Computed values

crystal & space group & case & theory & result \\
\hline
C3H6N8O & P21/c & at 1 GPa & r2SCAN+D3(BJ) & longest N–neighbour distance in the first coordination sphere 1.385 Å; relative volume variation -4.758 % \\
Pd2NiTa & I4/mmm, No. 139 & - & r2SCAN meta-GGA & ΔEf -0.39 eV/atom \\
Mn7Ca8Si17O48 & P1, No. 1 & - & r2SCAN+U & calculated density 3.46 g cm⁻³ \\
Ga3CoHf2 & Cm, No. 8 & - & r2SCAN meta-GGA & V/N 16.2 Å³ per atom \\
Pd6LaSi3 & P21/c, No. 14 & - & r2SCAN meta-GGA & V/N 16.6 Å³ per atom \\
GaPt2Y2 & C2/c, No. 15 & - & r2SCAN meta-GGA & absorptive part of the interband relative permittivity at 0.5 eV 72; absorptive part of the interband relative permittivity at 0.75 eV 50; absorptive part of the interband relative permittivity at 1 eV 36; absorptive part of the interband relative permittivity at 1.25 eV 28; absorptive part of the interband relative permittivity at 1.5 eV 23; absorptive part of the interband relative permittivity at 2 eV 15 \\
Ag2ZnAl & P2/m & - & r2SCAN meta-GGA & ⟨q_Bader⟩(Ag) -0.42 e; ⟨q_Bader⟩(Zn) 0.02 e; ⟨q_Bader⟩(Al) 0.83 e \\
Sc2Rh2Au & P4/mbm & - & r2SCAN meta-GGA & Re(ε) at 633 nm -2.9; imaginary part of the dielectric constant at a wavelength of 633 nm 21 \\